| formula | symmetry | case | method | result |
|---|---|---|---|---|
| La$_4$Ni$_4$Bi$_3$Sb$_5$ | P$\bar{4}$m2 | - | r2SCAN+rVV10 | worst-axis ρ$_{0λ}$ 58.0 ×10⁻¹⁶ Ω m² |
| MgMnAu$_2$ | Fm$\bar{3}$m | - | DFT (r2SCAN) | E$_f$ -0.5 eV per atom |
| C8H20N4P2S2 | P21/c | - | r2SCAN+rVV10 shifted to the HSE06 gap | n(0) 1.77; electronic contribution to the dielectric constant 3.14; refractive index at 589 nm 1.83; birefringence in the long-wavelength limit 0.250; birefringence (λ = 589 nm) 0.322; reciprocal dispersive power 16 |
| PtNi$_2$Ga | I$\bar{4}$m2 | at a pressure of 2.5 GPa | MACE-MPA-0 (machine-learned potential) | mean atomic volume 13 Å^3/atom |
| Cs$_2$GaVF$_6$ | R$\bar{3}$m | - | hybrid DFT (HSE06) | computed electronic band gap 3.7 eV |
| P63/mmc SrCuAs(10-10) on Fddd BaAu2P4(001) | - | - | r2SCAN+rVV10 | shortest interfacial contact distance 2.19 Å |
| Ba$_3$Sc(CO$_3$)F$_7$ | Cmcm | hole self-trapping | DFT (r2SCAN) | polaron binding energy 1.40 eV; energy level above the valence band maximum 3.29 eV; energy cost of the lattice distortion 1.89 eV |
| ScNb$_4$ | C2/m | - | hybrid DFT (HSE06) | DOS near E$_F$ (about ±0.2 eV) 1.048 states/eV per atom |